Computed values

With r²SCAN+U, we obtain for KCoF4 (Cmc21) a volume of the unit cell of 345.6 Å³ and a number of atoms in the cell of 24.
With GGA-PBEsol, we obtain for monoclinic Y₂ScRh₃Ni₆ (C2/m) a volume of the unit cell of 335.8 Å³ and a number of formula units Z of 2.
Calculations on orthorhombic Ba₃AlO₅ (Pnma) with r²SCAN yield a cell volume of 618.1 Å³ and a number of formula units Z of 4.
Calculations on CsCl-type BaO (Pm3̄m) with rigid-ion Morse (force field) yield a unit cell volume (Z = 1) of 35.80 Å³.
With GGA-PBEsol, we obtain for hexagonal ErTa (P6̄m2) a volume of the conventional unit cell (2 atoms) of 42.24 Å³.
Calculations on diamond cubic Sn with GFN1-xTB (tight binding) yield a volume of the unit cell (8 atoms) of 275.5 Å³ and a volume per atom of 34.43 Å³.
Calculations on orthorhombic HfRu₆Al₅ (Immm) with r²SCAN yield a cell volume V of 333.6 Å³ and a number of formula units Z of 2.
With r²SCAN, we obtain for tetragonal Ba₂CaWO₆ (I4/m) a volume of the unit cell (Z = 2) of 298.3 Å³ and a volume per atom of 14.92 Å³.